Computed values

orthorhombic ClH$_{3}$Si in No. 36 by r2SCAN+D4 -> crystal density 1.30 g/cm3, energy relative to competing phases 8 meV atom⁻¹
hexagonal N$_{2}$OsRe$_{4}$Ti in No. 187 by DFT (PBEsol) -> theoretical energy band gap 0.00 eV
orthorhombic F$_{6}$MnSi in No. 34 by r2SCAN+U -> crystal density 3.36 g/cm3, energy relative to competing phases 26 meV atom⁻¹
tetragonal AsBaMgSb in No. 139 by r2SCAN+rVV10 -> crystal density 5.13 g/cm3, energy relative to competing phases 12 meV atom⁻¹, crystal binding energy relative to isolated atoms 3.52 eV/atom, total DOS at the Fermi energy 0.11 per eV per atom